## KIBr2 (No. 166)
PET-OMAD-S+D3(BJ) (machine-learned potential) results
elastic constant C11: 21.23 GPa
elastic constant C12: 15.65 GPa
elastic constant C13: 8.34 GPa
elastic constant C33: 25.19 GPa
elastic constant C44: 6.54 GPa

## LiIBr2 (No. 194)
LDA results
elastic constant C11: 27.51 GPa
elastic constant C12: 11.47 GPa
elastic constant C13: 17.58 GPa
elastic constant C33: 114.4 GPa
elastic constant C44: -6.51 GPa